{"compound": "triclinic CuV2O6 (copper(II) metavanadate)", "space_group": "P-1, no. 2", "method": "r2SCANh", "volume of the unit cell [Å³]": 110.5, "number of formula units Z": 1}
{"compound": "Na2Zn2CTe", "space_group": "Pmm2", "method": "GGA-PBEsol", "volume of the unit cell [Å³]": 124.8, "number of formula units Z": 1, "volume per atom [Å³]": 20.80}
{"compound": "orthorhombic ordered CdSe0.8Te0.2", "space_group": "F222, no. 22", "method": "GGA-PBE", "volume of the unit cell [Å³]": 1241, "number of atoms in the cell": 40}
{"compound": "orthorhombic Au4InSn2Sb", "space_group": "Pmm2, no. 25", "method": "PET-OMat-S (machine-learned potential)", "volume of the unit cell (Z = 1) [Å³]": 181.4, "volume per atom [Å³]": 22.67}
{"compound": "hexagonal Ta2O5 (tantalum(V) oxide)", "space_group": "P6/mmm, no. 191", "method": "HSE", "volume of the unit cell (Z = 1) [Å³]": 144.3}
{"compound": "monoclinic SnSi2O6", "space_group": "C2, no. 5", "method": "rigid-ion Morse (force field)", "volume of the unit cell (Z = 2) [Å³]": 266.8, "volume per atom [Å³]": 14.82}
{"compound": "orthorhombic Ta2NiP", "space_group": "Pmn2_1, no. 31", "method": "r²SCAN", "volume of the unit cell [Å³]": 114.2, "number of formula units Z": 2}
{"compound": "cubic Kr (krypton)", "space_group": "Im-3m, no. 229", "method": "r2SCAN+D3(BJ)", "volume of the unit cell (2 atoms) [Å³]": 94.94}
{"compound": "hexagonal Zr4C2AsSe", "space_group": "P-6m2, no. 187", "method": "r2SCAN+SOC", "volume of the unit cell (Z = 1) [Å³]": 131.9, "volume per atom [Å³]": 16.49}
{"compound": "monoclinic ZnIn2GeN4", "space_group": "Pm, no. 6", "method": "DFT-LDA", "volume of the unit cell (8 atoms) [Å³]": 105.5}
{"compound": "rhombohedral PbSnO3 (lead metastannate)", "space_group": "R3c, no. 161", "method": "PBE+D3", "volume of the unit cell (hexagonal axes) [Å³]": 431.4, "number of formula units Z": 6}
{"compound": "tetragonal CaNiRhSi2", "space_group": "I-4m2, no. 119", "method": "r²SCAN", "volume of the unit cell [Å³]": 158.5, "number of formula units Z": 2}